DFT results

Task: estimate the r²SCAN with HSE06 band edges result for Al on Ti's site in Ti2O(PO4)2 in P-1 (site 2i at 0.14 0.38 0.31) (remark: further charges may be stable).
Answer: unpaired electron count at charge 0 1 and unpaired electron count at charge -1 0.00

Q: What does r²SCAN with HSE06 band edges give for a La atom occupying a Ba lattice site in BaPbF6 in R-3?
A: The unpaired electron count at charge +1 is 0.00, the unpaired electron count at charge 0 is 1 and the unpaired electron count at charge -1 is 0.00.

Task: estimate the r²SCAN+rVV10 with HSE06 band edges result for a Fe atom occupying a Te lattice site in smirnite (Bi2O2(TeO3)).
Answer: unpaired electron count at charge +2 2, unpaired electron count at charge 0 2, unpaired electron count at charge -1 5 and unpaired electron count at charge -2 4

Task: estimate the r²SCAN with HSE06 band edges result for Al on Mg's site in clinoenstatite (MgSiO3) in P21/c (site 4e at 0.25 0.65 0.47).
Answer: unpaired electron count at charge +1 0.00, unpaired electron count at charge 0 1 and unpaired electron count at charge -1 0.00

Q: What does r²SCAN with HSE06 band edges give for a B atom occupying a Sn lattice site in rutile SnO2?
A: The unpaired electron count at charge +3 is 0.00, the unpaired electron count at charge +2 is 1, the unpaired electron count at charge 0 is 1 and the unpaired electron count at charge -1 is 0.00.

Task: estimate the r²SCAN with HSE06 band edges result for a N atom occupying an O lattice site in Pb2B2O5 in P1 (site 1a at 0.3 0.27 0.84).
Answer: unpaired electron count at charge +2 1, unpaired electron count at charge +1 0.00, unpaired electron count at charge 0 1 and unpaired electron count at charge -1 0.00

Task: estimate the r²SCAN with HSE06 band edges result for B on Si's site in alpha-quartz SiO2 in P3221 (remark: further charges may be stable).
Answer: unpaired electron count at charge 0 1 and unpaired electron count at charge -1 0.00

Q: What does r²SCAN with HSE06 band edges give for a Sb atom occupying a Sn lattice site in SrSnF6 in Fm-3m?
A: The unpaired electron count at charge +1 is 0.00, the unpaired electron count at charge 0 is 1 and the unpaired electron count at charge -1 is 0.00.

Q: What does r²SCAN+rVV10 with HSE06 band edges give for a Mn atom occupying an In lattice site in InAl2As3 in Cc?
A: The unpaired electron count at charge 0 is 4 and the unpaired electron count at charge -1 is 5.

Task: estimate the r²SCAN with HSE06 band edges result for Mg vacancy in Mg2HgZnS4 in I-42m (remark: further charges may be stable).
Answer: unpaired electron count at charge +4 0.00, unpaired electron count at charge +2 0.00, unpaired electron count at charge 0 0.00, unpaired electron count at charge -1 1 and unpaired electron count at charge -2 0.00

Task: estimate the r²SCAN with HSE06 band edges result for N on O's site in Ca3SbBO3 in P63/mmc (remark: further charges may be stable).
Answer: unpaired electron count at charge 0 1 and unpaired electron count at charge -1 0.00

Q: What does r²SCAN with HSE06 band edges give for a Mg-on-Sr antisite defect in SrMg3SiN4 in I41/a?
A: The unpaired electron count at charge 0 is 0.00 and the unpaired electron count at charge -1 is 1.

Q: What does r²SCAN+rVV10 with HSE06 band edges give for an O vacancy in Sr3GeO in Pnma (remark: further charges may be stable)?
A: The unpaired electron count at charge +1 is 1 and the unpaired electron count at charge 0 is 0.00.

Q: What does r²SCAN+rVV10 with HSE06 band edges give for a F atom occupying a Se lattice site in Nb2Se9 in P-1 (site 2i at 0.23 0.43 0.09) (remark: further charges may be stable)?
A: The unpaired electron count at charge 0 is 1 and the unpaired electron count at charge -1 is 0.00.

Q: What does r²SCAN with HSE06 band edges give for a Ga-on-Y antisite defect in perovskite YGaO3 (remark: further charges may be stable)?
A: The unpaired electron count at charge +1 is 1, the unpaired electron count at charge 0 is 0.00 and the unpaired electron count at charge -2 is 0.00.

Q: What does r²SCAN with HSE06 band edges give for an O vacancy in CaHfSiO5 in C2/c (site 4e at 0 0.09 0.25) (remark: further charges may be stable)?
A: The unpaired electron count at charge +2 is 0.00, the unpaired electron count at charge +1 is 1, the unpaired electron count at charge 0 is 0.00, the unpaired electron count at charge -1 is 1 and the unpaired electron count at charge -2 is 0.00.